Simulation summary

## PbMo3 (space group Pm-3n, #223)
PBEsol results
unit cell volume (Z = 2): 134.0 Å³

## RbSc2F7 (space group I4/mmm)
r2SCAN+rVV10 results
unit cell volume (20 atoms): 262.8 Å³
volume per atom: 13.14 Å³

## WTa2Dy2CaN6 (space group C222_1, #20)
r2SCAN results
unit cell volume: 565.0 Å³
number of formula units Z: 4
volume per atom: 11.77 Å³

## Li2O (space group P4_2/mnm, #136)
LDA results
unit cell volume (Z = 2): 53.14 Å³

## TiTa2Ge3C6 (space group P3m1, #156)
HISS results
unit cell volume (Z = 1): 152.4 Å³

## ZrSiC2 (space group P63mc)
HSE06 results
unit cell volume: 105.8 Å³
number of formula units Z: 2

## Co2Fe (space group P-3m1, #164)
PET-OMat-S (machine-learned potential) results
unit cell volume (3 atoms): 33.48 Å³

## AlCrCl6 (space group R-3, #148)
PBEsol results
unit cell volume (hexagonal axes, 24 atoms): 476.3 Å³
volume per atom: 19.85 Å³

## ScTi4Co3Pd12 (space group R3m)
r2SCAN results
unit cell volume (hexagonal axes): 864.6 Å³
number of formula units Z: 3

## AlIrNiSc (space group F-43m, #216)
r2SCAN results
unit cell volume (Z = 4): 230.4 Å³

## Rh8Li3ZnGe4 (space group I4/mmm)
HSE06 results
unit cell volume (Z = 2): 415.8 Å³

## Sn2GeSi (space group C2/m)
PET-MAD-S 1.6 (machine-learned potential) results
unit cell volume (16 atoms): 443.2 Å³